Computed values

Na1 Se2 Y1 (R-3m, #166) by GW (G₀W₀@PBE) → calculated band-gap energy 3.0 eV
CdBiO2Cl, neutral Cd vacancy in a sheet, 20-atom cell by PBE0@PBE (remark: doubtful) → calculated widest DOS gap near the Fermi level EF 2.680 eV
I6 Pb1 Sn1 Tl2 (P4/m, #83) by HSEsol → calculated band-gap energy 1.6 eV
Na2 O4 Si1 Zn1 (Pc, #7) by the Bethe-Salpeter equation (on r2SCAN's bands) → BSE binding energy of the lowest singlet exciton 0.819 eV, energy of the first bright exciton relative to the lowest singlet exciton 228 meV, total oscillator strength of the first bright excitonic transition 0.28 per nm³, oscillator strength f of the lowest-energy bright exciton, maximized over light polarization 0.8 per nm³, singlet–triplet exchange splitting of the lowest exciton 163.0 meV
Al5 Ni2 (P6_3/mmc, #194) by r2SCAN → unit-cell parameter a 7.774 angstrom, lattice parameter c 7.403 angstrom
Br3 Cl3 Li4 Na2 (P4mm, #99) by r2SCAN, of the electrons alone, at long wavelengths → real part of the refractive index 1.679, linear birefringence 0.016
NaLaTi2O6 (R3) by HSE06 → calculated band-gap energy 3.8 eV
In4 K1 Mg2 (P4/mmm, #123) by r2SCAN → cell volume per atom 30 Å3/atom
B2 Mn1 O4 (C222_1, #20) by r2SCAN+U → largest site-resolved magnetic moment 4.14 Bohr magnetons, volume magnetization μ0M 0.00 T, energy change from FM to the most stable non-FM ordering -20.3 meV per magnetic atom
Br4 Ca2 Eu3 F6 (I4mm, #107), U: 5, valence: 2 by r2SCAN+U, with Eu²⁺ and U = 5 eV → position of the highest occupied 4f level (r2SCAN+U) 1.9 eV, position of the lowest unoccupied 4f level (r2SCAN+U) 12.5 eV
Sn2BiNbO6 (R3), sheet, 2 layers by rev-vdW-DF2 → energy of cleavage 0.2 J/m²
Cu2 Mn1 O3 (Cmc2_1, #36), transition: Curie by r2SCAN linear response, Monte Carlo → Curie temperature from linear response 526 K
Rh2O3(II)-type In2O3 by PBE (remark: doubtful) → static k value 15
Ca2 Pt2 Si1 (Fdd2, #43) by r2SCAN → density ρ 7.91 g/cm^3, energy above the convex hull of competing phases -19 meV per atom, cohesive energy per atom 5.13 eV per atom, N(EF) 0.35 per eV per atom
L21 LuAu2In by phonons alone in PBEsol, at 300 K → electron λ_mfp(300 K) 7.0 nm
Fe1 O4 Sb1 (I4_1md, #109), double counting: following, kelvin: 600 by PBEsol+DMFT at 600 K → magnetic-ion PDOS normalized to the total DOS at the poorer DMFT gap edge (0 when the gap is absent or determined by a wide band) 0.0 %
Al2 Ga1 P2 Sb1 (Cm, #8) by GW (G₀W₀@PBE) → calculated band-gap energy 1.5 eV
B2 Co1 Gd1 Ir2 (P6_222, #180) by r2SCAN → density ρ 13.54 g/cm^3, energy above the convex hull of competing phases 48 meV per atom, cohesive energy per atom 6.53 eV per atom, N(EF) 0.25 per eV per atom
Cd2 K2 O3 (P2_1/c, #14) by r2SCAN+rVV10 → net spin moment 0.0 μB per atom
Au1 Pt3 (Pm-3m, #221) by PBEsol → cell volume per atom 15 Å3/atom
HfZr2CN2 (P3m1) by PBEsol → cell volume per atom 12 Å3/atom
Co2FeAl (Cmmm) by EAM (force field) → energy per atom referenced to the Cmcm structure -1.37 meV per atom
B1 Ga1 O4 Sn1 (Pnma, #62), gap: G0W0 by the Bethe-Salpeter equation (on r2SCAN's bands) → BSE binding energy of the lowest singlet exciton 0.748 eV, energy of the first bright exciton relative to the lowest singlet exciton 59 meV, splitting between the lowest singlet and the first non-dark singlet 59 meV, total oscillator strength of the first bright excitonic transition 4.94 per nm³, oscillator strength f of the lowest-energy bright exciton, maximized over light polarization 14.8 per nm³, singlet–triplet exchange splitting of the lowest exciton 540.5 meV
C3 Si5 (R3m, #160) by r2SCAN → average DOS within approximately ±0.2 eV of the Fermi level 0.174 states/eV per atom
Br1 P1 Ti1 (Pmmn, #59), two-dimensional crystal, 1L by PBE+D3(BJ) → energy of cleavage 0.3 J/m²
Cr1 Cu3 F12 (C2/c, #15) by r2SCAN+U → density ρ 4.21 g/cm^3, energy above the convex hull of competing phases 12 meV per atom
Pd6 Pr1 Zn1 (Fm-3m, #225) by r2SCAN → formation enthalpy -0.5 eV per atom
Be3MnN3 (Cmcm) by r2SCAN → largest site-resolved magnetic moment 3.20 Bohr magnetons, volume magnetization μ0M 0.00 T
Al1 N3 Sc1 Y1 (P3m1, #156) by PBEsol → compression modulus 203 GPa
CsCl-type RuAl, -3% (001) biaxial strain, out-of-plane dimension fixed by PBE → ab-plane ρ × λ 5.359 10⁻¹⁶ Ω m², out-of-plane (c-axis) ρλ product 5.557 10⁻¹⁶ Ω m², E_strain 39.12 meV per atom, ⟨σ∥⟩ (tension positive) -16.49 GPa
NaLaOSe (R3m) by PBE → calculated band-gap energy 2.1 eV
Li–O pair defect (host: Al4Ga13In19N36, thickness: 4 nm) by VASP (PBE) → defect level (VBM = 0) 0.2763 eV, log₁₀ of the SRH-limited carrier lifetime -4.89 s, η_IQE(J = 1000 A/cm²) 38.6 %